compound, symmetry, case, theory, ε(0/2+) − E_v [eV], E_c − ε(0/2+) [eV]
Cd4TeSe3, P-43m, Te vacancy, HSE06, 0.98, 0.44